First-principles data

* Hf8FeTe6 (Pmmn): r²SCAN elastic tensor component C44 28.7 GPa, elastic tensor component C55 38.1 GPa, elastic tensor component C66 49.0 GPa
* Ca(HSeO4)2·H2O (P21/c): r2SCAN+rVV10 elastic tensor component C44 20.5 GPa, elastic tensor component C55 29.0 GPa, elastic tensor component C66 16.8 GPa, elastic tensor component C15 4.9 GPa, elastic tensor component C25 1.8 GPa, elastic tensor component C35 0.9 GPa
* Al7AgSr2 (P4mm): r²SCAN elastic tensor component C11 105 GPa, elastic tensor component C12 37.6 GPa, elastic tensor component C13 39.2 GPa, elastic tensor component C33 118 GPa, elastic tensor component C44 48.4 GPa, elastic tensor component C66 41.0 GPa
* Sc3RhInGa2Ge2 (Amm2): r²SCAN elastic tensor component C44 57.3 GPa, elastic tensor component C55 80.2 GPa, elastic tensor component C66 83.8 GPa
* Pt3RuLa2P4 (P-4m2): r²SCAN elastic tensor component C11 223 GPa, elastic tensor component C12 112 GPa, elastic tensor component C13 119 GPa, elastic tensor component C33 246 GPa, elastic tensor component C44 82.7 GPa, elastic tensor component C66 44.2 GPa
* Cu2RhMg (P4/mmm): r²SCAN elastic tensor component C11 168 GPa, elastic tensor component C12 131 GPa, elastic tensor component C13 120 GPa, elastic tensor component C33 187 GPa, elastic tensor component C44 90.5 GPa, elastic tensor component C66 81.1 GPa
* Ho2Fe17C3 (R-3m): r²SCAN elastic tensor component C11 256 GPa, elastic tensor component C12 95.0 GPa, elastic tensor component C13 97.4 GPa, elastic tensor component C33 309 GPa, elastic tensor component C44 77.8 GPa, elastic tensor component C14 -0.6 GPa
* Cr3B4 (Immm): r²SCAN elastic tensor component C44 187 GPa, elastic tensor component C55 240 GPa, elastic tensor component C66 226 GPa
* C22H22O4 (P-1): r2SCAN+rVV10 elastic tensor component C11 15.6 GPa, elastic tensor component C12 10.8 GPa, elastic tensor component C13 6.8 GPa, elastic tensor component C22 15.1 GPa, elastic tensor component C23 6.8 GPa, elastic tensor component C33 60.2 GPa
* IrRhLaGe2 (I-4m2): r²SCAN elastic tensor component C11 244 GPa, elastic tensor component C12 103 GPa, elastic tensor component C13 87.7 GPa, elastic tensor component C33 176 GPa, elastic tensor component C44 86.5 GPa, elastic tensor component C66 106 GPa
* V2TaAg2S6 (P-1): r²SCAN elastic tensor component C11 121 GPa, elastic tensor component C12 34.0 GPa, elastic tensor component C13 44.6 GPa, elastic tensor component C22 99.6 GPa, elastic tensor component C23 43.8 GPa, elastic tensor component C33 111 GPa
* KIO2F2 (Pca21): r²SCAN elastic tensor component C44 13.3 GPa, elastic tensor component C55 6.2 GPa, elastic tensor component C66 8.1 GPa
* MgCr2O10P2 (P-1): r2SCAN+U elastic tensor component C45 10.4 GPa, elastic tensor component C46 6.4 GPa, elastic tensor component C56 0.1 GPa
* Cu2MgMn4(PO4)6 (P1): r2SCAN+U elastic tensor component C24 -19.2 GPa, elastic tensor component C25 -2.4 GPa, elastic tensor component C26 8.3 GPa, elastic tensor component C34 -8.1 GPa, elastic tensor component C35 22.7 GPa, elastic tensor component C36 12.6 GPa
* RbCrSnSe4 (Pm): r2SCAN+rVV10 elastic tensor component C44 13.4 GPa, elastic tensor component C55 7.1 GPa, elastic tensor component C66 31.3 GPa, elastic tensor component C15 -0.3 GPa, elastic tensor component C25 -0.5 GPa, elastic tensor component C35 -0.4 GPa
* Ba2Ir2Sn (C2/c): r²SCAN elastic tensor component C44 26.4 GPa, elastic tensor component C55 31.9 GPa, elastic tensor component C66 36.9 GPa, elastic tensor component C15 -8.6 GPa, elastic tensor component C25 -1.8 GPa, elastic tensor component C35 -2.6 GPa
* YSi2 (P6/mmm): r²SCAN (remark: elastically unstable) elastic tensor component C11 104 GPa, elastic tensor component C12 130 GPa, elastic tensor component C13 53.5 GPa, elastic tensor component C33 141 GPa, elastic tensor component C44 52.9 GPa
* K2Na2IrO4 (P21/c): r²SCAN elastic tensor component C44 31.8 GPa, elastic tensor component C55 29.3 GPa, elastic tensor component C66 22.6 GPa, elastic tensor component C15 15.6 GPa, elastic tensor component C25 -10.5 GPa, elastic tensor component C35 1.5 GPa
* Fe2DySiC (Cmcm): r²SCAN elastic tensor component C11 230 GPa, elastic tensor component C12 106 GPa, elastic tensor component C13 117 GPa, elastic tensor component C22 260 GPa, elastic tensor component C23 43.4 GPa, elastic tensor component C33 281 GPa
* ScY3S6 (P21/m): r²SCAN elastic tensor component C46 3.8 GPa
* Cr4AlPdS8 (I-4m2): r2SCAN and PBEsol+U elastic tensor component C11 164 GPa, elastic tensor component C12 72.7 GPa, elastic tensor component C13 69.1 GPa, elastic tensor component C33 128 GPa, elastic tensor component C44 41.5 GPa, elastic tensor component C66 43.6 GPa
* Co2S3 (Pbcn): r²SCAN elastic tensor component C44 131 GPa, elastic tensor component C55 81.7 GPa, elastic tensor component C66 99.8 GPa
* NdCu4Al8 (I4/mmm): r²SCAN elastic tensor component C11 207 GPa, elastic tensor component C12 68.0 GPa, elastic tensor component C13 61.6 GPa, elastic tensor component C33 206 GPa, elastic tensor component C44 70.0 GPa, elastic tensor component C66 80.4 GPa
* SiSeS (Ima2): r2SCAN+rVV10 elastic tensor component C11 115 GPa, elastic tensor component C12 4.9 GPa, elastic tensor component C13 -1.4 GPa, elastic tensor component C22 12.8 GPa, elastic tensor component C23 10.8 GPa, elastic tensor component C33 13.9 GPa
* Sn8AlLa4 (Pmm2): r²SCAN elastic tensor component C11 102 GPa, elastic tensor component C12 42.5 GPa, elastic tensor component C13 36.3 GPa, elastic tensor component C22 91.6 GPa, elastic tensor component C23 38.1 GPa, elastic tensor component C33 74.3 GPa
* BaSeF (C2/m): r2SCAN+rVV10 elastic tensor component C44 22.6 GPa, elastic tensor component C55 32.4 GPa, elastic tensor component C66 25.2 GPa, elastic tensor component C15 -0.1 GPa, elastic tensor component C25 -3.5 GPa, elastic tensor component C35 -0.4 GPa
* La6Mg23Bi (Fm-3m): r²SCAN elastic tensor component C11 61.5 GPa, elastic tensor component C12 28.3 GPa, elastic tensor component C44 28.7 GPa
* Sc4Co (I41/amd): r²SCAN elastic tensor component C11 107 GPa, elastic tensor component C12 45.8 GPa, elastic tensor component C13 41.7 GPa, elastic tensor component C33 104 GPa, elastic tensor component C44 24.3 GPa, elastic tensor component C66 22.6 GPa
* SnGa3Ca4 (Pmm2): r²SCAN elastic tensor component C44 22.6 GPa, elastic tensor component C55 30.1 GPa, elastic tensor component C66 37.0 GPa
* Ir4BiS8 (C2/m): r²SCAN elastic tensor component C46 14.2 GPa
* YPSe (Pnma): r²SCAN elastic tensor component C44 38.8 GPa, elastic tensor component C55 39.5 GPa, elastic tensor component C66 43.1 GPa
* Sr2Pt2Cu (Immm): r²SCAN elastic tensor component C44 24.5 GPa, elastic tensor component C55 22.8 GPa, elastic tensor component C66 47.7 GPa